TaNiSi [Pnma] by r²SCAN → volume of the conventional unit cell 158.9 Å³, number of atoms in the cell 12